First-principles data

Within DFT-r2SCAN, tetragonal Co8 Ga1 [I4/mmm, #139] is found to have an energy above the hull (EAH) of 23 meV/atom, a cohesive energy of 4.54 eV/atom, a N(E<sub>F</sub>) of 0.59 per eV per atom, a bare Sommerfeld coefficient of 12.42 mJ/(mol K²) and a volumetric mass density of 8.99 g/cc.
Within DFT-r2SCAN, hexagonal Mn1 P1 Sc1 [P-62m, #189] is found to have an energy above the hull (EAH) of 24 meV/atom, a cohesive energy of 4.65 eV/atom, a N(E<sub>F</sub>) of 0.32 per eV per atom, a bare Sommerfeld coefficient of 2.25 mJ/(mol K²) and a volumetric mass density of 4.71 g/cc.